Simulation summary

r²SCAN+rVV10 with HSE06 band edges predicts that titanium at the tantalum position in orthorhombic Rb2CuTaSe4 [Fddd, no. 70] (at the defect's most favorable μ limit) (remark: further charges may be stable) has an E_form at the VBM (q = 0) of 0.48 eV and an E_form at the VBM (q = -1) of 1.45 eV.
r²SCAN with HSE06 band edges gives nitrogen at the oxygen position in monoclinic SrTiSiO5 [C2/c, no. 15] (at (0.19, 0.43, 0.9), Wyckoff 8f, defect E_form minimized over allowed chemical potentials) (remark: further charges may be stable) an E_form at the VBM (q = +3) of -3.02 eV, an E_form at the VBM (q = +2) of -1.99 eV, an E_form at the VBM (q = +1) of 0.24 eV, an E_form at the VBM (q = 0) of 2.48 eV and an E_form at the VBM (q = -1) of 4.59 eV.
r²SCAN with HSE06 band edges gives nitrogen at the oxygen position in tetragonal Ba2TiSi2O8 [P4bm, no. 100] (2b lattice site, (x, y, z) = (0.5, 0, 0.37), growth limit where this defect forms most easily) an E_form at the VBM (q = +1) of 1.44 eV, an E_form at the VBM (q = 0) of 2.54 eV and an E_form at the VBM (q = -1) of 4.70 eV.
r²SCAN with HSE06 band edges predicts that silicon on the germanium site in tetragonal Ca2GeSiN4 [I-4, no. 82] (host decomposition products as atomic reservoirs) (remark: further charges may be stable) has an E_form at the VBM (q = 0) of -0.04 eV.
r²SCAN+rVV10 with HSE06 band edges predicts that oxygen at the tellurium position in orthorhombic Cs2Te2 [Pbam, no. 55] (at the defect's most favorable μ limit) (remark: further charges may be stable) has an E_form at the VBM (q = +1) of 1.15 eV and an E_form at the VBM (q = 0) of 1.43 eV.
r²SCAN+rVV10 with HSE06 band edges predicts that As on Se's site in 2H-MoSe2 [P63/mmc] (in the growth that favours it most) (remark: The perfect crystal gains by a distortion that a defect or a carrier set off in another calculation, so it is probably unstable at 0 K, and these numbers are for the undistorted form) has an E_form at the VBM (q = 0) of 1.03 eV and an E_form at the VBM (q = -1) of 1.12 eV.
r²SCAN+rVV10 with HSE06 band edges predicts that aluminum at the magnesium position in tetragonal ordered Mg0.2Cd0.8Se [I-4, no. 82] (at the defect's most favorable μ limit) has an E_form at the VBM (q = +1) of -1.65 eV and an E_form at the VBM (q = 0) of 0.27 eV.
r²SCAN with HSE06 band edges predicts that zinc on the nitrogen site in tetragonal Ca2ZnN2 [I4/mmm, no. 139] (at the defect's most favorable μ limit) (remark: further charges may be stable) has an E_form at the VBM (q = +1) of 1.75 eV, an E_form at the VBM (q = 0) of 2.94 eV and an E_form at the VBM (q = -1) of 4.66 eV.
r²SCAN with HSE06 band edges gives Li on Mg's site in karrooite (MgTi2O5) [Cmcm] (in the growth that favours it most) (remark: further charges may be stable) an E_form at the VBM (q = 0) of 1.92 eV and an E_form at the VBM (q = -1) of 2.88 eV.
r²SCAN+rVV10 with HSE06 band edges predicts that fluorine at the selenium position in monoclinic Mg2CdSe3 [Cc, no. 9] (4a site at x = 0.37, y = 0.09, z = 0.12, growth conditions giving the lowest defect formation energy) (remark: further charges may be stable) has an E_form at the VBM (q = +1) of -0.24 eV and an E_form at the VBM (q = -1) of 3.94 eV.
r²SCAN with HSE06 band edges gives nitrogen at the selenium position in tetragonal ordered Cd0.2Zn0.8Se [I-4m2, no. 119] (defect at 4f (0, 0.5, 0.65), synthesis conditions under which it forms most readily) an E_form at the VBM (q = +1) of 3.48 eV, an E_form at the VBM (q = 0) of 3.06 eV and an E_form at the VBM (q = -1) of 3.14 eV.
r²SCAN with HSE06 band edges gives fluorine at the oxygen position in K2NiF4-type dicalcium silicate (4e site at (0, 0, 0.16), most favorable growth conditions for the defect) (remark: further charges may be stable) an E_form at the VBM (q = +1) of -2.89 eV and an E_form at the VBM (q = -1) of 8.08 eV.